Calculated properties

r2SCAN gives Mg3ZnO4 [R-3m] a conventional cell volume (hexagonal axes) of 224.8 Å³, a number of atoms in the cell of 24 and a volume per atom of 9.367 Å³.
PBEsol gives CoNiCu [P3m1, no. 156] a conventional cell volume of 32.01 Å³ and a number of formula units Z of 1.
r2SCAN gives Na4Sr(CN2)3 [Im-3m, no. 229] a conventional cell volume (Z = 2) of 406.6 Å³.
r2SCAN predicts that Pr6Fe13As [I4/mcm, no. 140] has a conventional cell volume of 1527 Å³ and a number of atoms in the cell of 80.
PET-OMat-S (machine-learned potential) gives Ba2Ni3Ga [Pmm2, no. 25] a conventional cell volume (6 atoms) of 143.0 Å³ and a volume per atom of 23.83 Å³.
PET-OMat-S (machine-learned potential) predicts that ordered W2.5Mo0.5Ni [P-4m2, no. 115] has a conventional cell volume (8 atoms) of 119.0 Å³.
HSE06 predicts that orthorhombic Ca2Sn has a conventional cell volume (12 atoms) of 387.1 Å³.
r²SCAN-L gives AgSc2CSn [P4/mmm, no. 123] a conventional cell volume (Z = 1) of 90.53 Å³.
PBEsol gives Co2PdS4 [R3m] a conventional cell volume (hexagonal axes, Z = 6) of 626.2 Å³.
r2SCAN gives Y2Pd2Al [Immm, no. 71] a conventional cell volume (Z = 2) of 208.9 Å³.
PET-OMat-S (machine-learned potential) predicts that WFe5Al4 [P4/mmm] (remark: doubtful: it relaxed to a cell whose proportions differ from the given one's by over 8%) has a conventional cell volume (10 atoms) of 121.8 Å³.
r²SCAN+SOC predicts that TaNbSi3C5 [P3m1, no. 156] has a conventional cell volume (Z = 1) of 119.1 Å³.
r2SCAN predicts that ZnAlPSe [R3m] has a conventional cell volume (hexagonal axes, Z = 3) of 257.8 Å³ and a volume per atom of 21.48 Å³.
optB88-vdW gives Ba2IrCu [R3m, no. 160] a conventional cell volume (hexagonal axes, 12 atoms) of 420.5 Å³ and a volume per atom of 35.04 Å³.
HSE06 predicts that LiO8 [F222, no. 22] has a conventional cell volume (36 atoms) of 381.1 Å³.
r2SCAN predicts that PdCu3Zn2 [P4/mmm, no. 123] has a conventional cell volume of 75.72 Å³, a number of atoms in the cell of 6 and a volume per atom of 12.62 Å³.
WC gives WAl3 [P4/mmm, no. 123] a conventional cell volume (Z = 1) of 62.66 Å³.
LDA predicts that Ti2MoTl [P4/mmm] has a conventional cell volume (4 atoms) of 66.76 Å³.
HSE06 predicts that CuAuSn [P4_2/mmc, no. 131] has a conventional cell volume (Z = 2) of 116.6 Å³.
PET-OMat-S (machine-learned potential) gives GdIr3 [Pm-3m, no. 221] a conventional cell volume of 67.61 Å³ and a number of atoms in the cell of 4.
LDA gives chalcopyrite BeGeP2 a conventional cell volume of 269.2 Å³, a number of formula units Z of 4 and a volume per atom of 16.83 Å³.
SevenNet-0 (machine-learned potential) predicts that ZrPd6Bi [P4/mmm] has a conventional cell volume of 138.7 Å³ and a number of formula units Z of 1.
LDA gives PbSnCSe [R3m] a conventional cell volume (hexagonal axes) of 299.0 Å³ and a number of formula units Z of 3.
r2SCAN predicts that LaIr2Si [Cmcm] has a conventional cell volume (16 atoms) of 303.8 Å³.
PET-OMat-S (machine-learned potential) predicts that Mg4AuSn [I422, no. 97] has a conventional cell volume of 269.3 Å³ and a number of formula units Z of 2.
PBEsol gives Mg4Ag3 [I4/mmm, no. 139] a conventional cell volume of 256.4 Å³ and a number of atoms in the cell of 14.
PBE predicts that BeCd2SSe2 [Imm2, no. 44] has a conventional cell volume (Z = 2) of 283.5 Å³.
PBE predicts that CsScO2 [P63mc] has a conventional cell volume (16 atoms) of 385.8 Å³ and a volume per atom of 24.11 Å³.
PBEsol gives ZrSnGe [C2/m] a conventional cell volume (72 atoms) of 1480 Å³ and a volume per atom of 20.56 Å³.
r2SCAN predicts that Zr4GaGeC2 [P-6m2, no. 187] has a conventional cell volume of 134.2 Å³, a number of formula units Z of 1 and a volume per atom of 16.78 Å³.
r2SCAN predicts that spinel MgRh2O4 [Fd-3m, no. 227] has a conventional cell volume of 624.4 Å³ and a number of atoms in the cell of 56.
r2SCAN gives SnO(SO4) [C2/c, no. 15] a conventional cell volume of 369.0 Å³, a number of formula units Z of 4 and a volume per atom of 13.18 Å³.